Simulation summary

Mg2CdZnS4 (space group No. 166)
functional: PBEsol
conventional cell volume (hexagonal axes, 24 atoms): 422.8 Å³

CsLi2Cl3 (space group No. 63)
functional: r2SCAN+rVV10
conventional cell volume: 615.1 Å³
number of formula units Z: 4

BaMg2(AsO4)2 (space group No. 148)
functional: r2SCAN
conventional cell volume (hexagonal axes): 507.8 Å³
number of atoms in the cell: 39
volume per atom: 13.02 Å³

Pt3Pd4 (space group No. 146)
functional: r2SCAN
unit cell volume (hexagonal axes): 315.9 Å³
number of atoms in the cell: 21

rock-salt AgF (space group No. 225)
functional: LDA
unit cell volume: 111.4 Å³
number of formula units Z: 4

Y3CuO5 (space group No. 11)
functional: r2SCAN
unit cell volume: 254.7 Å³
number of formula units Z: 2

rock-salt HfN (space group Fm-3m)
functional: r2SCAN
volume of the conventional unit cell: 92.68 Å³
number of atoms in the cell: 8

In3BP3Sb (space group No. 156)
functional: PET-OMat-S (machine-learned potential)
cell volume: 196.4 Å³
number of atoms in the cell: 8

CuHgSbSe2S (space group No. 36)
functional: r2SCAN+rVV10
cell volume V (24 atoms): 584.6 Å³
volume per atom: 24.36 Å³

ErAgTe2 (space group No. 113)
functional: PET-OMat-S (machine-learned potential)
conventional cell volume (8 atoms): 234.7 Å³
volume per atom: 29.34 Å³

CsKAuSb (space group No. 11)
functional: r2SCAN+rVV10
cell volume V (8 atoms): 293.1 Å³

CrF3 (space group No. 167)
functional: r2SCAN+U
unit cell volume (hexagonal axes): 281.0 Å³
number of atoms in the cell: 24

Ti7TaC8 (space group No. 225)
functional: r2SCAN
unit cell volume: 657.3 Å³
number of formula units Z: 4

MnAs2O6 (space group No. 162)
functional: r2SCAN+rVV10
volume of the conventional unit cell: 92.88 Å³
number of formula units Z: 1
volume per atom: 10.32 Å³

Ba5OS4 (space group No. 79)
functional: r2SCAN+rVV10
unit cell volume: 609.2 Å³
number of formula units Z: 2

HfMnSn2 (space group No. 65)
functional: r2SCAN
cell volume V (Z = 12): 972.5 Å³

BaCu2Se2 (space group No. 139)
functional: r2SCAN
cell volume V: 215.0 Å³
number of atoms in the cell: 10

Al8N7As (space group No. 42)
functional: r2SCAN
conventional cell volume (64 atoms): 739.4 Å³

ZnCN2 (space group No. 122)
functional: r2SCAN
volume of the conventional unit cell (32 atoms): 418.0 Å³
volume per atom: 13.06 Å³

BaCaMoF7 (space group No. 14)
functional: r2SCAN+U
volume of the unit cell (40 atoms): 603.6 Å³

CaB2S4 (space group No. 87)
functional: PBEsol
volume of the unit cell: 251.3 Å³
number of atoms in the cell: 14

MoO2F2·H2O (space group No. 11)
functional: r2SCAN
unit cell volume (16 atoms): 215.0 Å³
volume per atom: 13.44 Å³

TlAgTiBr6 (space group No. 149)
functional: r2SCAN+rVV10
volume of the unit cell: 284.9 Å³
number of atoms in the cell: 9
volume per atom: 31.66 Å³

MnSnVO6 (space group No. 4)
functional: r2SCAN+U+rVV10
conventional cell volume: 385.6 Å³
number of formula units Z: 4